First-principles data

* FeCu2Ga4 (I4/mmm, no. 139): DFT-HSE06 cell volume (Z = 2) 197.4 Å³, volume per atom 14.10 Å³
* Bi3Sb2S (P-3m1, no. 164): DFT (LDA) cell volume (Z = 1) 171.3 Å³, volume per atom 28.55 Å³
* TaWMo (P3m1, no. 156): DFT-PBE cell volume (Z = 1) 49.74 Å³
* Hf3Rh2PdAl3 (P-62m, no. 189): DFT-PBEsol cell volume 150.1 Å³, number of formula units Z 1
* AgAl (P4/nmm, no. 129): DFT-r2SCAN cell volume (4 atoms) 66.04 Å³
* Ti3CN2 (P-3m1, no. 164): DFT-PBE cell volume 58.65 Å³, number of atoms in the cell 6
* MgZn3Cl8 (P1, no. 1): DFT-PBEsol cell volume 313.5 Å³, number of formula units Z 1
* Hg2ZnCd7S4Se6 (Cm, no. 8): DFT-PBEsol cell volume 1054 Å³, number of formula units Z 2
* LaAg2Al3 (P6/mmm, no. 191): DFT-r2SCAN cell volume (6 atoms) 118.6 Å³, volume per atom 19.77 Å³
* RaHgO2 (R-3m, no. 166): r²SCAN+rVV10 cell volume (hexagonal axes) 302.6 Å³, number of atoms in the cell 12
* BaSbSe2I (Pnma, no. 62): r²SCAN+rVV10 cell volume 664.2 Å³, number of formula units Z 4
* TaAu (Pmmn, no. 59): MACE-MPA-0 (machine-learned potential) (remark: doubtful: it relaxed to a cell whose proportions differ from the given one's by over 8%) cell volume (Z = 2) 70.53 Å³
* CoPt3Ni4 (P4/mmm, no. 123): DFT-r2SCAN cell volume 100.4 Å³, number of formula units Z 1
* ScAsO4 (I-4, no. 82): MACE-MPA-0 (machine-learned potential) cell volume (Z = 2) 260.6 Å³
* ZnSnO3 (Pnma, no. 62): DFT-PBEsol cell volume 221.5 Å³, number of formula units Z 4
* LiMgCd3InO6 (C2/c, no. 15): DFT-r2SCAN cell volume 561.1 Å³, number of atoms in the cell 48, volume per atom 11.69 Å³